First-principles data

Cu3 Ge1 O11 Ta3 (R3̄c)
functional: r2SCAN+U
volume: 11 Å³ per atom

Ca1 Cs1 F4 Tl1 (I4mm)
functional: G0W0+BSE
binding energy of the lowest direct exciton: 1.123 eV
energy of the lowest bright exciton: 5.748 eV
refractive index at 589 nm with excitons: 1.705

Cr1 Rh6 Y1 (P4/mmm)
functional: HSE
density of states within about 0.2 eV of the Fermi level: 0.520 states/eV per atom

As1 Cr1 O6 V1 (P4₂nm), at 600 K
functional: r2SCAN+U
cubic forces at classical thermal displacements percent of harmonic: 17
four phonon percent of heat carrying phonons scattering: 6
tunnelling percent of conductivity: 8

Ba1 S6 Sn3 (P2₁/m)
functional: r2SCAN+rVV10 shifted to the HSE06 gap
calculated onset above band gap: 0.30 eV
onset of direct absorption at 10 per μm: 1.57 eV
direct absorption at 589 nm: 10 per μm
efficiency of an ideal solar cell 0.5 μm thick by direct absorption: 23.9 %

Ba3 S2 Se5 Th1 (Imm2), P substituting for S (P(S))
functional: r2SCAN+rVV10 with HSE06 band edges
zero phonon line (electron capture at charge 0): 1.32 eV
relaxation energy (electron capture at charge 0): 0.47 eV
mean phonon energy (electron capture at charge 0): 23 meV
lower bound on the Huang Rhys factor (electron capture at charge 0): 20.3
classical barrier to nonradiative capture (electron capture at charge 0): 0.38 eV
emission peak if radiative (electron capture at charge 0): 0.85 eV

Co11 O15 Te2 (P1̄)
functional: r2SCAN+U+rVV10
magnetic moment: 0.0 μB per atom

Li6CoCl8 (Fm-3m)
functional: r2SCAN+U
vibrational free energy (50 K): 35 meV/atom
vibrational free energy (100 K): 32 meV/atom
vibrational free energy (200 K): 17 meV/atom
vibrational free energy (298 K): -9 meV/atom
vibrational free energy (600 K): -132 meV/atom
vibrational free energy (1000 K): -354 meV/atom